1. orthorhombic Pr₃Ni₄Ge₄ (space group Immm, No. 71): r²SCAN plasma energy (a) 3.8 eV, plasma energy (b) 3.8 eV, plasma energy (c) 2.9 eV
2. hexagonal YHg₃ (space group P6₃/mmc, No. 194): PBEsol + SOC plasma energy 4.8 eV, root mean square Fermi speed 0.63 ×10⁶ m/s, states of both spins at Fermi level 0.50 per eV per atom, electron phonon coupling lambda 0.62, transport electron phonon coupling 0.63, phonon energy below which half of the transport coupling lies 6.4 meV
3. cubic MgCuSn (space group F4̄3m, No. 216): PBEsol + SOC plasma energy 6.9 eV, root mean square Fermi speed 1.02 ×10⁶ m/s, coupling weighted logarithmic mean phonon energy 15 meV, coupling weighted root mean square phonon energy 19 meV, lambda times mean square phonon energy 91 meV², phonon energy below which half of lambda lies 17 meV
4. ZrNi2Al5 (space group I4/mmm): r²SCAN plasma energy 4.2 eV, root mean square Fermi speed 0.58 ×10⁶ m/s, coupling weighted logarithmic mean phonon energy 23 meV, coupling weighted root mean square phonon energy 28 meV, lambda times mean square phonon energy 160 meV², phonon energy below which half of lambda lies 22 meV
5. L12 LaPb₃ (space group Pm3̄m, No. 221): r²SCAN plasma energy 6.6 eV, root mean square Fermi speed 0.86 ×10⁶ m/s, coupling weighted logarithmic mean phonon energy 7.0 meV, coupling weighted root mean square phonon energy 7.9 meV, lambda times mean square phonon energy 55 meV², phonon energy below which half of lambda lies 7.0 meV
6. Y2Al3Si2 (space group C2/m): r²SCAN plasma energy 4.3 eV, root mean square Fermi speed 0.71 ×10⁶ m/s, coupling weighted logarithmic mean phonon energy 24 meV, coupling weighted root mean square phonon energy 28 meV, lambda times mean square phonon energy 210 meV², phonon energy below which half of lambda lies 24 meV
7. Dy3Cu4Ge4 (space group Immm): r²SCAN plasma energy 3.2 eV, root mean square Fermi speed 0.63 ×10⁶ m/s, coupling weighted logarithmic mean phonon energy 14 meV, coupling weighted root mean square phonon energy 16 meV, lambda times mean square phonon energy 48 meV², phonon energy below which half of lambda lies 14 meV
8. hexagonal La₇Pd₃ (space group P6₃mc, No. 186): r²SCAN plasma energy 1.9 eV, root mean square Fermi speed 0.21 ×10⁶ m/s, states of both spins at Fermi level 0.93 per eV per atom, electron phonon coupling lambda 0.82, transport electron phonon coupling 0.81, phonon energy below which half of the transport coupling lies 7.0 meV
9. tetragonal Nb₅Pd₄As₄ (space group I4/m, No. 87): GGA-PBEsol plasma energy (a) 2.4 eV, plasma energy (c) 2.6 eV
10. BaZnIn2Sn (space group I4mm): r²SCAN plasma energy 3.4 eV, root mean square Fermi speed 0.76 ×10⁶ m/s, coupling weighted logarithmic mean phonon energy 8.9 meV, coupling weighted root mean square phonon energy 11 meV, lambda times mean square phonon energy 37 meV², phonon energy below which half of lambda lies 8.9 meV
11. tetragonal Ta₂Ge (space group I4/mcm, No. 140): PBEsol + SOC plasma energy (a) 2.4 eV, plasma energy (c) 2.9 eV
12. cubic La₆Ni₆P₁₇ (space group I4̄3m, No. 217): r²SCAN plasma energy 1.6 eV, root mean square Fermi speed 0.29 ×10⁶ m/s, states of both spins at Fermi level 0.22 per eV per atom, electron phonon coupling lambda 0.21, transport electron phonon coupling 0.21, phonon energy below which half of the transport coupling lies 16 meV
13. CsCl-type TiOs: PBEsol + SOC plasma energy 4.3 eV, root mean square Fermi speed 0.73 ×10⁶ m/s, states of both spins at Fermi level 0.19 per eV per atom, electron phonon coupling lambda 0.10, transport electron phonon coupling 0.09, phonon energy below which half of the transport coupling lies 29 meV
14. hexagonal BaPt₃Cu₂ (space group P6/mmm, No. 191): r²SCAN plasma energy 3.6 eV, root mean square Fermi speed 0.54 ×10⁶ m/s, coupling weighted logarithmic mean phonon energy 11 meV, coupling weighted root mean square phonon energy 12 meV, lambda times mean square phonon energy 31 meV², phonon energy below which half of lambda lies 11 meV
15. tetragonal Cu₃Ag (space group P4/mmm, No. 123): r²SCAN plasma energy 8.7 eV, root mean square Fermi speed 1.16 ×10⁶ m/s, coupling weighted logarithmic mean phonon energy 14 meV, coupling weighted root mean square phonon energy 17 meV, lambda times mean square phonon energy 47 meV², phonon energy below which half of lambda lies 15 meV
16. tetragonal Nb₃P (space group P4₂/n, No. 86): GGA-PBEsol plasma energy (a) 2.1 eV, plasma energy (c) 1.9 eV